Calculated properties

La3YSnSe3 (space group Pm-3m) by r2SCAN+rVV10 → unit cell volume (Z = 1) 232.7 Å³
A15 Nb3Te by N12 → unit cell volume 141.7 Å³, number of atoms in the cell 8
ScY2AlGaN5 (space group Cm) by r²SCAN → unit cell volume 279.5 Å³, number of formula units Z 2
BeGeP2 (space group R3m) by GGA-PBEsol → unit cell volume (hexagonal axes) 208.3 Å³, number of formula units Z 3
In3Ga3PSb5 (space group Cm) by GGA-PBE → cell volume (24 atoms) 753.1 Å³
ZrSi (space group Cmcm) by MACE-MPA-0 (machine-learned potential) (remark: doubtful: it relaxed to a cell whose proportions differ from the given one's by over 8%) → unit cell volume 160.4 Å³, number of formula units Z 4, volume per atom 20.05 Å³
TiZn5 (space group P2/m) by r²SCAN → conventional cell volume (6 atoms) 86.65 Å³
Zr6CoAl2 (space group P-62m) by r²SCAN → unit cell volume (Z = 1) 181.6 Å³
Mg2HfSn3I14 (space group P1) by HSE → unit cell volume 903.0 Å³, number of atoms in the cell 20
RbGaPaBr6 (space group P-31c) by r2SCAN+rVV10 → cell volume V (18 atoms) 702.0 Å³
Ruddlesden-Popper K3Zn2F7 by r2SCAN+rVV10 → volume of the unit cell (Z = 2) 340.1 Å³
LaAuO3 (space group Pnma) by HSE → volume of the conventional unit cell (20 atoms) 298.0 Å³
WVSiN (space group Pmm2) by revPBE (remark: doubtful) → unit cell volume (4 atoms) 49.93 Å³
SrCaPt6Ga4 (space group P6/mmm) by GGA-PBEsol → unit cell volume 213.6 Å³, number of formula units Z 1
Sc3Pt2Ga (space group P4/mmm) by r²SCAN → unit cell volume 107.9 Å³, number of atoms in the cell 6
Be2SiO4 (space group I-4) by GGA-PBE → volume of the unit cell (14 atoms) 122.6 Å³
Hf2ZrVZn2Ga2 (space group C222) by r2SCAN+SOC → conventional cell volume (Z = 2) 270.5 Å³, volume per atom 16.91 Å³
TiRhAl5 (space group P4/mmm) by SCAN → unit cell volume 110.6 Å³, number of atoms in the cell 7, volume per atom 15.80 Å³
Y4PtCu3 (space group Pmm2) by r²SCAN → unit cell volume 173.9 Å³, number of atoms in the cell 8, volume per atom 21.74 Å³
Li2Zn2GaSb (space group R3m) by DFT-LDA → conventional cell volume (hexagonal axes) 315.9 Å³, number of atoms in the cell 18
CoNi (space group R-3m) by r²SCAN → volume of the conventional unit cell (hexagonal axes) 127.3 Å³, number of atoms in the cell 12
L12 LuPt3 (space group Pm-3m) by rSCAN → cell volume V 66.91 Å³, number of formula units Z 1
L12 Pt3In by r2SCAN-L → volume of the conventional unit cell 66.36 Å³, number of formula units Z 1, volume per atom 16.59 Å³
Rh2ZnPdBi8 (space group I4/mmm) by r2SCAN-L → volume of the unit cell (Z = 2) 636.3 Å³, volume per atom 26.51 Å³